Computed values

Q: What does r²SCAN give for Zr2ZnGa9 intermetallic [P4/mmm]?
A: The L* (CIELAB colour) is 87, the CIE a* is 1, the b* coordinate in CIELAB colour space is -1 and the C* value in CIELAB color space is 2.

Q: What does r²SCAN give for LaAg2Si2 [I4/mmm]?
A: The L* (CIELAB colour) is 73, the CIE a* is -1, the b* coordinate in CIELAB colour space is -3 and the C* value in CIELAB color space is 3.